Computed values

When the copper vanadium oxide Cu3VO6 (Cmc21) is calculated with r2SCAN+U, the magnetic moment is 0.00 μB per formula unit.

When YFe2B2C (I4/mmm) is calculated with r²SCAN, the net magnetic moment is 0.00 μB per formula unit.

We ran r²SCAN on As1 Ba1 O6 Rh1 (P312) and found that its net moment is 0.00 μB/formula unit.

We ran r²SCAN on PdSiO2 (P63/mmc) (remark: the magnetic order is undecided) and found that its magnetic moment per formula unit is 0.21 μB.

We ran PBE on B1 In1 O2 (P21) and found that its magnetic moment is 0.00 μB/formula unit.

We ran r²SCAN on CsNiO2 (I4/mcm) (remark: the magnetic order is undecided) and found that its magnetic moment is 1.97 μB/formula unit.

When the strontium lanthanum iron oxide Sr2LaFeO6 (Fm-3m) is calculated with PBEsol+U (remark: not the ground state), the magnetic moment is 3.0 μB per formula unit.

We ran r²SCAN on Zr4MoAu3 (P4/mmm) and found that its magnetic moment is 0.00 μB per formula unit.

When the zinc tantalum oxide Zn3Ta2O8 (C2/c) is calculated with r²SCAN, the magnetic moment is 0.00 μB per formula unit.

When intermetallic Ir3Co4Rh (P4mm) is calculated with optPBE-vdW (remark: another spin order may be lower), the net magnetic moment is 6.13 μB per formula unit.

When the tantalum niobium nitride TaNbN2 (P-6) is calculated with r²SCAN, the magnetic moment is 0.00 μB/formula unit.

We ran r2SCAN+rVV10 on the silver cadmium chloride AgCdCl6 (P-1) and found that its total spin moment is 0.00 μB per formula unit.

When C15 ZrMn2 (Fd-3m) is calculated with PBEsol, the total magnetic moment is 1.43 μB/formula unit.

We ran r2SCAN+rVV10 on intermetallic ZrCu (P21/m) and found that its net magnetisation is 0.00 μB per formula unit.

We ran PBEsol on the manganese rhodium aluminum silicide Mn2Rh4AlSi (P4/mmm) and found that its magnetic moment is 8.94 μB per formula unit.

When intermetallic PdCoNi (P3m1) is calculated with LAK (remark: another spin order may be lower), the magnetic moment is 2.99 μB per formula unit.

When Au1 Ca2 Cu6 O24 Pt7 (P-1) is calculated with HSE06, the magnetic moment per formula unit is 0.00 μB.

We ran r²SCAN on TiTaN (Cmmm) and found that its magnetic moment is 0.00 μB/formula unit.

We ran r²SCAN on pentlandite nonacobalt octasulfide (remark: the magnetic order is undecided) and found that its net magnetisation is 0.00 μB per formula unit.

When Li2Zn3O4 (Pmm2) is calculated with HSE06, the total magnetization per formula unit is 0.00 Bohr magnetons.

We ran r²SCAN on the bismuth scandium telluride BiSc4Te3 (I4/mmm) and found that its net magnetisation is 0.00 μB per formula unit.

We ran PBE on intermetallic Fe2Pt3Ni (P2/m) (remark: another spin order may be lower) and found that its magnetic moment is 7.77 μB/formula unit.

When intermetallic CeIn (Pm-3m) is calculated with r²SCAN, the total magnetic moment per formula unit is 0.97 μB.

We ran r2SCAN+U on lithium titanium oxyphosphate (Pnma) and found that its total magnetic moment is 0.00 μB per formula unit.

We ran r2SCAN+U on diindium monoxide (P-3m1) and found that its total magnetization per formula unit is 0.00 Bohr magnetons.

We ran r²SCAN on Nb2SnB (P63/mmc) and found that its net magnetic moment is 0.00 μB/formula unit.

We ran r2SCAN+rVV10 on Cl5 O1 Re1 Tl1 (Cc) and found that its total magnetization per formula unit is 0.00 Bohr magnetons.

We ran r²SCAN on intermetallic MgMo2Ga4 (I4/mmm) and found that its total magnetic moment is 0.00 μB per formula unit.

When H2S5 (C2/c) is calculated with r2SCAN+D4, the total spin moment is 0.00 μB per formula unit.

We ran r²SCAN on RbLi2YF6 (P2/c) and found that its net magnetic moment is 0.00 μB per formula unit.

We ran r²SCAN on Ru1 S1 Se1 (Pmn21) and found that its magnetic moment is 0.00 μB per formula unit.

We ran PBE on the titanium molybdenum boride TiMoB2 (Amm2) and found that its net magnetic moment is 0.00 μB/formula unit.